Computed values

We ran DFT (PBEsol) on SrZn2P2 (P-3m1) and found that its lowest optical-branch frequency at the BZ center (negative for an imaginary mode) is 82.80 cm⁻¹, its average lattice thermal conductivity at 300 K is 8.708 W/mK, its lattice thermal conductivity perpendicular to the c axis at 300 K is 10.16 W/mK, its lattice thermal conductivity parallel to c (300 K) is 5.805 W/mK and its isotopically pure lattice thermal conductivity κ_pure at 300 K, averaged over x, y and z is 9.217 W/mK.

When orthorhombic RuNiP (Pnma) is calculated with r2SCAN meta-GGA, the mass density is 9.05 g/cm3, the crystal binding energy relative to isolated atoms is 5.30 eV/atom and the density of states at the Fermi energy is 0.82 per eV per atom.

We ran DFT (PBEsol) on cubic SnPt2Y (Fm-3m) and found that its lowest optical-branch frequency at the BZ center (negative for an imaginary mode) is 42.24 cm⁻¹.

When LiTl3Br6 (Fm-3m) is calculated with r²SCAN+rVV10, the magnetic moment is 0.0 μB/atom.

When w-boron nitride (P6_3mc) (+1.6% (11-20) biaxial strain, out-of-plane dimension fixed) is calculated with mBJ, the effective mass of electrons is 0.44 m₀.

When rhombohedral TaSiGe2 (R-3m) is calculated with DFT (PBEsol), the C13 is 127.3 GPa, the C33 is 205.2 GPa, the C44 is 121.2 GPa, the unscreened plasma energy averaged over polarisation directions is 5.749 eV, the in-plane Drude plasma frequency is 5.773 eV and the Drude plasma frequency for light polarized along c is 5.702 eV.

When ScNi2Sn (Fm-3m) (on the lattice of ScNi2Ga) is calculated with DFT (PBEsol), the magnetic moment is 0.0 μB/atom.

When monoclinic ordered Ta0.25Nb0.75P (C2) is calculated with DFT (PBEsol), the atomic volume is 16 Å³ per atom.